LuHOSe (space group No. 11)
functional: PBEsol
remark: doubtful
hole mass (harmonic mean over directions): 0.715 m_e